First-principles data

Compound & Symmetry & Functional & Result \\
\hline
hexagonal ScAuSi & #187 & r2SCAN & Sc root mean square displacement (1D RMSD) at 0 K 0.046 angstrom; Au root mean square displacement (1D RMSD) at 0 K 0.031 angstrom; Si root mean square displacement (1D RMSD) at 0 K 0.050 angstrom \\
monoclinic Nd2O2(O2) & #12 & r2SCAN & Nd root mean square displacement (1D RMSD) at 0 K 0.031 angstrom; O root mean square displacement (1D RMSD) at 0 K 0.057 angstrom \\
Ca3MgSn2 & Ibam & r2SCAN & Ca root mean square displacement (1D RMSD) at 0 K 0.058 angstrom; Mg root mean square displacement (1D RMSD) at 0 K 0.064 angstrom; Sn root mean square displacement (1D RMSD) at 0 K 0.042 angstrom \\
Na4WO5 & P-1 & r2SCAN & Na root mean square displacement (1D RMSD) at 0 K 0.063 angstrom; W root mean square displacement (1D RMSD) at 0 K 0.029 angstrom; O root mean square displacement (1D RMSD) at 0 K 0.055 angstrom \\
cubic Cr3Pt & #223 & r2SCAN & Cr root mean square displacement (1D RMSD) at 0 K 0.041 angstrom; Pt root mean square displacement (1D RMSD) at 0 K 0.029 angstrom \\
trigonal InHfSbO6 & #163 & r2SCAN & In root mean square displacement (1D RMSD) at 0 K 0.033 angstrom; Hf root mean square displacement (1D RMSD) at 0 K 0.030 angstrom; Sb root mean square displacement (1D RMSD) at 0 K 0.029 angstrom; O root mean square displacement (1D RMSD) at 0 K 0.053 angstrom \\
cubic thallium cobaltinitrite & #202 & r2SCAN+U & Tl root mean square displacement (1D RMSD) at 0 K 0.050 angstrom; Co root mean square displacement (1D RMSD) at 0 K 0.041 angstrom; N root mean square displacement (1D RMSD) at 0 K 0.059 angstrom; O root mean square displacement (1D RMSD) at 0 K 0.078 angstrom \\
Ca6PdO8 & Fm-3m & r2SCAN & Ca root mean square displacement (1D RMSD) at 0 K 0.045 angstrom; Pd root mean square displacement (1D RMSD) at 0 K 0.030 angstrom; O root mean square displacement (1D RMSD) at 0 K 0.055 angstrom \\